- Zr5TaAu2 in P-4m2: r²SCAN minimum optical phonon frequency ω_min at the Γ point (imaginary modes negative) 88.53 1/cm